F4 Lu2 O1 (#26) | r2SCAN+U, at the ground state's structure | estimated depth of the Ce³⁺ 5d level below the conduction band edge: 1.23 eV